Computed values

- tetragonal UCe4S5 (I4/m): r2SCAN calculated band gap 0.0 eV